First-principles data

1. BaO5PdSm2 [P4/mbm]: r2SCAN unit cell volume 261.9 Å³, number of formula units Z 2
2. Ca3Ge5Lu2 [Cmcm]: r2SCAN unit cell volume 917.6 Å³, number of atoms in the cell 40
3. Al5Ta [R-3c]: PET-OMat-S (machine-learned potential) unit cell volume (hexagonal axes) 590.1 Å³, number of atoms in the cell 36, volume per atom 16.39 Å³
4. anatase titanium dioxide [I41/amd]: LDA unit cell volume (Z = 4) 133.3 Å³